Compound, Symmetry, Theory, Remark, Magnetic moment per formula unit [μB]
TaNb3C4, No. 65, DFT (r2SCAN), -, 0.00
La2TiVO6, No. 225, PBEsol+U, another spin order may be lower, 3.00